Calculated properties

Q: What does r2SCAN with HSE06 band edges give for Al on Ta's site in B-Ta2O5 (C2/c) (in the growth that favours it most) (remark: further charges may be stable)?
A: The defect formation energy at the valence band maximum (q = 0) is 3.95 eV, the defect formation energy at the valence band maximum (q = -1) is 4.85 eV and the defect formation energy at the valence band maximum (q = -2) is 6.10 eV.

Task: estimate the r2SCAN with HSE06 band edges result for an O vacancy defect (Vac_O) in ceria (cerium dioxide) (optimal growth conditions for forming the defect) (remark: further charges may be stable).
Answer: defect formation energy at the valence band maximum (q = +2) -5.24 eV and defect formation energy at the valence band maximum (q = +1) -2.26 eV

Task: estimate the r2SCAN with HSE06 band edges result for antisite Ca on the Mg sublattice (Ca_Mg) in calcium magnesium arsenide (CaMg₂As₂) (P3̄m1) (optimal growth conditions for forming the defect).
Answer: defect formation energy at the valence band maximum (q = 0) 0.48 eV

Q: What does r2SCAN with HSE06 band edges give for Sr substituting for Ag (Sr_Ag) in orthorhombic silver thiogallate (optimal growth conditions for forming the defect)?
A: The defect formation energy at the valence band maximum (q = +1) is 0.03 eV, the defect formation energy at the valence band maximum (q = 0) is 2.38 eV and the defect formation energy at the valence band maximum (q = -1) is 5.17 eV.

Q: What does r2SCAN with HSE06 band edges give for Si substituting for Ga (Si_Ga) in ordered Ga₁.₅Al₀.₅O₃ (P1̄) (2i site at (0.11, 0.18, 0.7), under the growth conditions most favorable for the defect)?
A: The defect formation energy at the valence band maximum (q = +1) is -3.14 eV and the defect formation energy at the valence band maximum (q = 0) is 1.45 eV.

Q: What does r2SCAN with HSE06 band edges give for N substituting for O (N_O) in barium zinc oxide (BaZn₂O₃) (Immm) (lattice site 4j, frac. coords. 0.5 0 0.21, grown under conditions where the defect forms most readily) (remark: further charges may be stable)?
A: The defect formation energy at the valence band maximum (q = +3) is 0.32 eV, the defect formation energy at the valence band maximum (q = +2) is 1.04 eV, the defect formation energy at the valence band maximum (q = +1) is 1.63 eV, the defect formation energy at the valence band maximum (q = 0) is 2.44 eV and the defect formation energy at the valence band maximum (q = -1) is 3.79 eV.

Q: What does r2SCAN with HSE06 band edges give for Cl substituting for O (Cl_O) in cubic indium(III) oxide (optimal growth conditions for forming the defect) (remark: further charges may be stable)?
A: The defect formation energy at the valence band maximum (q = 0) is 1.57 eV.

Task: estimate the r2SCAN with HSE06 band edges result for a Hf vacancy defect (Vac_Hf) in B₆HfO₁₈Sr₇ (R3̄) (optimal growth conditions for forming the defect) (remark: further charges may be stable).
Answer: defect formation energy at the valence band maximum (q = -2) 9.34 eV, defect formation energy at the valence band maximum (q = -3) 10.26 eV and defect formation energy at the valence band maximum (q = -4) 13.20 eV

Q: What does r2SCAN with HSE06 band edges give for Li substituting for Ca (Li_Ca) in β-C2S (Wyckoff 4e, fractional coordinates (0.3, 0.66, 0.57), defect formation energy minimized over allowed chemical potentials) (remark: further charges may be stable)?
A: The defect formation energy at the valence band maximum (q = +1) is 2.12 eV, the defect formation energy at the valence band maximum (q = 0) is 1.41 eV and the defect formation energy at the valence band maximum (q = -1) is 2.90 eV.

Task: estimate the r2SCAN with HSE06 band edges result for F substituting for O (F_O) in O3-NaO₂Rh (optimal growth conditions for forming the defect).
Answer: defect formation energy at the valence band maximum (q = +1) 0.52 eV, defect formation energy at the valence band maximum (q = 0) 2.32 eV and defect formation energy at the valence band maximum (q = -1) 4.62 eV

Q: What does r2SCAN with HSE06 band edges give for interstitial H in Ag2Ga2TeS3 (C2) (in the growth that favours it most)?
A: The defect formation energy at the valence band maximum (q = +1) is 0.37 eV and the defect formation energy at the valence band maximum (q = -1) is 3.30 eV.

Q: What does r2SCAN+rVV10 with HSE06 band edges give for Ag vacancy in C6H4Ag2N8 (Pna21) (site 4a at 0.15 0.79 0.39, in equilibrium with the phases into which the crystal would decompose) (remark: further charges may be stable)?
A: The defect formation energy at the valence band maximum (q = 0) is 0.46 eV and the defect formation energy at the valence band maximum (q = -1) is 1.84 eV.

Q: What does r2SCAN with HSE06 band edges give for Br substituting for Se (Br_Se) in Cu₃OPSe₃ (Cm) (Wyckoff site 4b, x = 0.03, y = 0.26, z = 0.84, growth conditions minimizing the defect formation energy)?
A: The defect formation energy at the valence band maximum (q = +1) is 1.30 eV and the defect formation energy at the valence band maximum (q = -1) is 1.64 eV.

Task: estimate the r2SCAN with HSE06 band edges result for Si substituting for Ga (Si_Ga) in magnesium gallium oxide (MgGa₄O₇) (C2/c) (Wyckoff site 8f, x = 0.15, y = 0.08, z = 0.83, optimal growth conditions for forming this defect).
Answer: defect formation energy at the valence band maximum (q = +1) -3.48 eV, defect formation energy at the valence band maximum (q = 0) 0.99 eV and defect formation energy at the valence band maximum (q = -1) 5.73 eV

Task: estimate the r2SCAN+rVV10 with HSE06 band edges result for W substituting for Mo (W_Mo) in 3R-molybdenum disulphide (optimal growth conditions for forming the defect) (remark: further charges may be stable).
Answer: defect formation energy at the valence band maximum (q = 0) 0.03 eV

Q: What does r2SCAN+rVV10 with HSE06 band edges give for a Zn vacancy defect (Vac_Zn) in ordered ZnTe₀.₅Se₀.₅ (P3m1) (under growth conditions most conducive to the defect, on the 1a site at (0, 0, 0)) (remark: further charges may be stable)?
A: The defect formation energy at the valence band maximum (q = -2) is 2.26 eV.